Within r²SCAN, harmonic, LaNiH7 [P63/mmc] is found to have an upper-to-lower edge frequency ratio of the lowest phonon band gap (r2SCAN, 1 if no gap) of 1.51, a DFT-r2SCAN zero point energy of 159.2 meV atom⁻¹, a vibrational contribution to the entropy at 298 K using the r²SCAN functional of 102.6 J/(mol K) and a harmonic heat capacity at 298 K by r2SCAN of 99.0 J/(mol K).
Within a learned potential, harmonic, on a structure that the potential relaxed and DFT didn't, Ni6Si2B [No. 189] is found to have a MLIP ratio of the top to the bottom of the first phonon gap (1 if gapless) of 1.04, an EZP (ML potential) of 48.3 meV atom⁻¹ and a S_vib (298 K, MLIP) of 218.7 J/(mol K).